Simulation summary

r2SCAN+rVV10 run on cubic ordered Ga₀.₈₇₅Al₀.₁₂₅Sb (No. 216), neutral Ga vacancy, lattice site 4a (0 0 0), μ_Ga at the Ga-rich limit finished: unrelaxed formation energy = 2.74 eV